Calculated properties

β-Si3N4, Si–B complex (Si_N–B_Si) by HSE (remark: B_Si–Si_N can rearrange into a lower defect) => association energy (> 0 is attractive) for B_Si× + Si_N•• → (B_Si-Si_N)•• 3.90 eV, association energy (> 0 is attractive) for B_Si× + Si_N• → (B_Si-Si_N)• 2.60 eV
cadmoselite (CdSe) by LDA => heat of formation -0.55 eV/atom [expt.: formation enthalpy -142.3 kJ/mol (α, 298.15 K, third law evaluation, transpiration vapour pressure)]
BaCu9Ge4 (space group I4/mcm, tetragonal) by r²SCAN => reflection dip wavelength λ_dip 700 nm, R at the reflectance dip 60 %
SrCuAu4Zn2 (space group R-3m, rhombohedral) by r²SCAN => zz component of the Sr electric-field-gradient tensor in its principal axis system -1.53 ×10²¹ V/m², Sr-site field-gradient asymmetry parameter 0.00, Sr quadrupolar coupling constant CQ (absolute value) 11.3 MHz, maximum strontium nuclear quadrupole resonance (NQR) frequency 1.88 MHz, zz component of the Cu electric-field-gradient tensor in its principal axis system 0.35 ×10²¹ V/m², Cu-site field-gradient asymmetry parameter 0.00
GaAs, vacancy–Cu complex (V_As–Cu_Ga) by r²SCAN (remark: the host may rearrange around Cu_Ga–v_As(-3)) => transition level ε(-/3-) measured from the VBM 1.05 eV
MgCd2Te3 (space group P3m1, trigonal) by PBEsol+D3 => directional harmonic mean hole mass ⟨1/mh*⟩⁻¹ 0.234 m_e
FeAl5 (space group I4/mcm, tetragonal), double counting: fixed, kelvin: 600 by r²SCAN+DMFT at 600 K with a fixed double counting => magnetic-ion character at the poorer band edge in DMFT, set to 0 if gapless or if a wide band determines the gap 0.00 %
Fr2PuCl6 (space group P-3m1, trigonal) by r²SCAN+U => saturation magnetization 0.15 T
Cr3CoAs4 (space group P2/m, monoclinic) by r²SCAN => zz component of the Co electric-field-gradient tensor in its principal axis system 0.97 ×10²¹ V/m², Co-site field-gradient asymmetry parameter 0.88, Co quadrupolar coupling constant CQ (absolute value) 9.81 MHz, maximum cobalt nuclear quadrupole resonance (NQR) frequency 1.93 MHz
Rb2TeI6 (space group Fm-3m) by r²SCAN+rVV10 => stiffness coefficient c11 20.9 GPa, stiffness coefficient c12 11.6 GPa, stiffness coefficient c44 9.3 GPa
Pd6GaSe2 (space group I4mm, tetragonal) by r²SCAN => interband imaginary permittivity ε″ at 0.5 eV 51, interband imaginary permittivity ε″ at 0.75 eV 37, interband imaginary permittivity ε″ at 1 eV 44, interband imaginary permittivity ε″ at 1.25 eV 38, interband imaginary permittivity ε″ at 1.5 eV 38, interband imaginary permittivity ε″ at 2 eV 23
C12H24Ba2Cl2N4NiO18 (space group P-1, triclinic) by HSE => theoretical smallest direct gap 3.83 eV